Calculated properties

1. Hf2TiS4Se2 [Cm]: rev-vdW-DF2 unit cell volume (Z = 2) 395.0 Å³
2. Ga₂Mg₄Nd [P4₂/mnm]: r²SCAN cell volume V (Z = 2) 310.1 Å³, volume per atom 22.15 Å³
3. Sc₂LaSi₄ [Immm]: SG4 cell volume V 266.2 Å³, number of atoms in the cell 14
4. brownmillerite In₂Ba₂O₅: PBEsol cell volume (36 atoms) 604.0 Å³, volume per atom 16.78 Å³